* orthorhombic FeAs₄ (C222₁): r²SCAN unit cell volume (Z = 4) 350.6 Å³
* AsSeBr (P21/m): rVV10 unit-cell volume 163.5 Å³, number of formula units Z 2
* monoclinic AlIn₂AsN₄ (Pm): r²SCAN volume of the conventional unit cell (Z = 1) 112.9 Å³
* cubic ReDyBa₂O₆ (Fm3̄m): r²SCAN unit cell volume 588.4 Å³, number of formula units Z 4